Formula; Symmetry; Method; Result
FeSeO4·H2O; C2/c; r2SCAN+U; "EFG Vzz (Fe) 17.5 ×10²¹ V/m²; electric field gradient asymmetry η at the iron nucleus 0.27; EFG Vzz (H) 3.27 ×10²¹ V/m²; electric field gradient asymmetry η at the hydrogen nucleus 0.09; H quadrupolar coupling magnitude 0.226 MHz; highest zero-field quadrupole resonance frequency of the H nuclei 0.175 MHz"
BaSi; Pnma; r²SCAN; "EFG Vzz (Ba) -8.69 ×10²¹ V/m²; electric field gradient asymmetry η at the barium nucleus 0.80; Ba quadrupolar coupling magnitude 49.6 MHz; highest zero-field quadrupole resonance frequency of the Ba nuclei 27.3 MHz; EFG Vzz (Si) -3.10 ×10²¹ V/m²; electric field gradient asymmetry η at the silicon nucleus 0.98"
AlLi2O4Tl; I-42m; r²SCAN; "EFG Vzz (Li) 0.065 ×10²¹ V/m²; electric field gradient asymmetry η at the lithium nucleus 0.00; Li quadrupolar coupling magnitude 0.063 MHz; highest zero-field quadrupole resonance frequency of the Li nuclei 0.031 MHz; EFG Vzz (Tl) 22.4 ×10²¹ V/m²; electric field gradient asymmetry η at the thallium nucleus 0.00"
Au2P2Rb2S6; C2/m; r2SCAN+rVV10; "EFG Vzz (Rb) -1.56 ×10²¹ V/m²; electric field gradient asymmetry η at the rubidium nucleus 0.78; Rb quadrupolar coupling magnitude 5.03 MHz; highest zero-field quadrupole resonance frequency of the Rb nuclei 2.76 MHz; EFG Vzz (P) -2.07 ×10²¹ V/m²; electric field gradient asymmetry η at the phosphorus nucleus 0.37"
Ca8Mg2Zn; C2/m; r²SCAN; "EFG Vzz (Mg) -0.48 ×10²¹ V/m²; electric field gradient asymmetry η at the magnesium nucleus 0.69; Mg quadrupolar coupling magnitude 2.30 MHz; highest zero-field quadrupole resonance frequency of the Mg nuclei 0.641 MHz; EFG Vzz (Zn) 3.26 ×10²¹ V/m²; electric field gradient asymmetry η at the zinc nucleus 0.73"
CaCu2GaS4; I-42m; r²SCAN; "EFG Vzz (Ca) 0.34 ×10²¹ V/m²; electric field gradient asymmetry η at the calcium nucleus 0.00; Ca quadrupolar coupling magnitude 0.333 MHz; highest zero-field quadrupole resonance frequency of the Ca nuclei 0.071 MHz; EFG Vzz (Cu) 2.15 ×10²¹ V/m²; electric field gradient asymmetry η at the copper nucleus 0.00"
Al3Hf3Pd2Rh; P-62m; r²SCAN; "EFG Vzz (Pd) 14.9 ×10²¹ V/m²; electric field gradient asymmetry η at the palladium nucleus 0.00; Pd quadrupolar coupling magnitude 238 MHz; highest zero-field quadrupole resonance frequency of the Pd nuclei 71.3 MHz; EFG Vzz (Al) 0.53 ×10²¹ V/m²; electric field gradient asymmetry η at the aluminum nucleus 0.09"
Am3SbO3; C2/m; r²SCAN; "EFG Vzz (Sb) 19.9 ×10²¹ V/m²; electric field gradient asymmetry η at the antimony nucleus 0.36; Sb quadrupolar coupling magnitude 261 MHz; highest zero-field quadrupole resonance frequency of the Sb nuclei 76.3 MHz"
Ba6Rh2Se; Pnnm; r²SCAN; "EFG Vzz (Rh) 1.13 ×10²¹ V/m²; electric field gradient asymmetry η at the rhodium nucleus 0.96; EFG Vzz (Se) -3.64 ×10²¹ V/m²; electric field gradient asymmetry η at the selenium nucleus 0.48"
Ga2ScY; Amm2; r²SCAN; "EFG Vzz (Y) 2.33 ×10²¹ V/m²; electric field gradient asymmetry η at the yttrium nucleus 0.10; EFG Vzz (Sc) 0.44 ×10²¹ V/m²; electric field gradient asymmetry η at the scandium nucleus 0.47; Sc quadrupolar coupling magnitude 2.33 MHz; highest zero-field quadrupole resonance frequency of the Sc nuclei 0.489 MHz"
KP2S6Sc; Fdd2; r2SCAN+rVV10; "EFG Vzz (K) -0.95 ×10²¹ V/m²; electric field gradient asymmetry η at the potassium nucleus 0.20; K quadrupolar coupling magnitude 1.39 MHz; highest zero-field quadrupole resonance frequency of the K nuclei 0.700 MHz; EFG Vzz (Sc) -0.94 ×10²¹ V/m²; electric field gradient asymmetry η at the scandium nucleus 0.96"
CrZn7; Fm-3m; r²SCAN; "EFG Vzz (Cr) -0.41 ×10²¹ V/m²; electric field gradient asymmetry η at the chromium nucleus 0.00; Cr quadrupolar coupling magnitude 1.48 MHz; highest zero-field quadrupole resonance frequency of the Cr nuclei 0.742 MHz"
N2SSe2Y4; C2/m; r²SCAN; "EFG Vzz (S) -2.50 ×10²¹ V/m²; electric field gradient asymmetry η at the sulfur nucleus 0.85; S quadrupolar coupling magnitude 4.20 MHz; highest zero-field quadrupole resonance frequency of the S nuclei 2.34 MHz"
As4BeCdSi2; I-4; r²SCAN; "EFG Vzz (As) -15.1 ×10²¹ V/m²; electric field gradient asymmetry η at the arsenic nucleus 0.87; As quadrupolar coupling magnitude 114 MHz; highest zero-field quadrupole resonance frequency of the As nuclei 63.5 MHz"
YNi2Ge2; I4/mmm; r²SCAN; "EFG Vzz (Y) -1.16 ×10²¹ V/m²; electric field gradient asymmetry η at the yttrium nucleus 0.00; EFG Vzz (Ni) 0.60 ×10²¹ V/m²; electric field gradient asymmetry η at the nickel nucleus 0.00; Ni quadrupolar coupling magnitude 2.36 MHz; highest zero-field quadrupole resonance frequency of the Ni nuclei 1.18 MHz"
AgAs4NiSr2; Amm2; r²SCAN; "EFG Vzz (Ni) -3.43 ×10²¹ V/m²; electric field gradient asymmetry η at the nickel nucleus 0.96; Ni quadrupolar coupling magnitude 13.5 MHz; highest zero-field quadrupole resonance frequency of the Ni nuclei 7.70 MHz; EFG Vzz (Ag) -3.28 ×10²¹ V/m²; electric field gradient asymmetry η at the silver nucleus 0.63"